Computed values

r2SCAN gives Ca3LaAl8 (space group P3m1) a density of electronic states at εF of 0.48 per eV per atom. r2SCAN predicts that hexagonal SrPd3In2 (space group P63/mmc) has a density of electronic states at εF of 0.43 per eV per atom. r²SCAN+rVV10 gives monoclinic IrAsTe4 (space group P2/m) a density of electronic states at εF of 0.44 per eV per atom. r2SCAN gives monoclinic LaCuAl (space group P21/c) a density of electronic states at εF of 0.74 per eV per atom. r2SCAN predicts that cubic HfNbMnFe (space group F-43m) has a density of electronic states at εF of 0.34 per eV per atom. r2SCAN predicts that Mg2InGa3 (space group C2/c) has a density of electronic states at εF of 0.38 per eV per atom. r2SCAN predicts that tetragonal V4PdPt5 (space group P4/mmm) has a density of electronic states at εF of 0.70 per eV per atom. r2SCAN gives orthorhombic Ca2Pt2Sn (space group Immm) a density of electronic states at εF of 0.47 per eV per atom. r2SCAN gives monoclinic Li2Tl2IrO6 (space group C2/m) a density of electronic states at εF of 0.24 per eV per atom. r2SCAN gives rhombohedral CaSc3Ni8 (space group R3m) a density of electronic states at εF of 0.61 per eV per atom. r2SCAN gives hexagonal HfRhGa (space group P-62m) a density of electronic states at εF of 0.70 per eV per atom. r2SCAN predicts that SrAg5Zn2 (space group Immm) has a density of electronic states at εF of 0.38 per eV per atom. r2SCAN predicts that LiBi2PtO6 (space group P21/c) has a density of electronic states at εF of 0.42 per eV per atom. r2SCAN gives tetragonal CaRh2GaSn (space group P4/nmm) a density of electronic states at εF of 0.50 per eV per atom. r²SCAN+rVV10 predicts that Sc4Bi2SbAs (space group P2/m) has a density of electronic states at εF of 0.16 per eV per atom. r2SCAN predicts that rhombohedral PaSc3Ru3 (space group R3m) has a density of electronic states at εF of 0.41 per eV per atom.